We ran r2SCAN+rVV10 on the (110) surface of B3 magnesium selenide (MgSe-terminated, with MgSe beneath) and found that its tensile surface stress τ averaged over in-plane directions is 0.1 N/m.
When the (010) surface of Cr4AlB6 (Cmmm) (terminated by half a plane of Al, with Cr beneath) is calculated with DFT (r2SCAN), the tensile surface stress τ averaged over in-plane directions is 1.4 N/m.
When the (021) surface of Sr2HfS4 (Pbam) (terminated by half a plane of S, with half a plane of S and Sr beneath) is calculated with r2SCAN+rVV10, the tensile surface stress τ averaged over in-plane directions is 0.2 N/m.
When the (110) surface of chalcopyrite cadmium germanium arsenide (As-terminated, with CdGe beneath) is calculated with r2SCAN+rVV10, the tensile surface stress τ averaged over in-plane directions is 0.9 N/m.
When the (010) surface of NiSnTe (Pmn21) (ending in Te over Ni) is calculated with DFT (r2SCAN), the tensile surface stress τ averaged over in-plane directions is 1.2 N/m.
We ran DFT (r2SCAN) on the (103) surface of BaMg2Ge2 (I4/mmm) (Mg-terminated, with Ge beneath) and found that its tensile surface stress τ averaged over in-plane directions is 1.0 N/m.
We ran DFT (r2SCAN) on the (10-10) surface of MnFeSi (P-62m) (Mn-terminated, with Si beneath) and found that its tensile surface stress τ averaged over in-plane directions is 1.1 N/m.
When the (0001) surface of PbSnTe2 (R-3m) (terminated by half a plane of Pb, with Te beneath) is calculated with r2SCAN+rVV10, the tensile surface stress τ averaged over in-plane directions is 0.3 N/m.